Calculated properties

Within Boltzmann equation in PET-MAD, on a structure that the potential relaxed and DFT didn't, Ba3GeTe5 in Pnma (temperature: 300) is found to have a relative coherence contribution to the lattice thermal conductivity at 300 K (BTE, machine-learned potential) of 59.47 %, a 4-phonon scattering normalised by total scattering for heat-transporting modes at 300 K (phonon Boltzmann equation, MLFF) of 15.5 %, a Λ50 at 300 K (phonon BTE, MLIP) of 3.2 nm, a MLIP lattice thermal conductivity in the a direction at 300 K from the phonon BTE of 0.24 W/(m·K), a phononic thermal conductivity κph parallel to the crystallographic b axis at 300 K from the BTE with a machine learning potential (MLP) of 0.25 W/(m·K) and a c-axis κ_lat at 300 K from Boltzmann transport with a machine-learned force field of 0.27 W/(m·K).